crystal  symmetry  method  ΔEf [eV per atom]
triclinic C8H20N22O6  P-1  r2SCAN+rVV10  -0.12